Task: estimate the r2SCAN meta-GGA result for monoclinic Al₃Zn₂La₂ (C2/m).
Answer: states at the Fermi level 0.43 per eV per atom

Q: What does r2SCAN meta-GGA give for YPt6Ge (P4/mmm)?
A: The states at the Fermi level is 0.47 per eV per atom.

Task: estimate the r2SCAN meta-GGA result for orthorhombic Sn₃Pt₂La₃ (Cmcm).
Answer: states at the Fermi level 0.33 per eV per atom

Task: estimate the r2SCAN+rVV10 result for orthorhombic La₅Si₂Bi₂ (Cmce).
Answer: states at the Fermi level 0.69 per eV per atom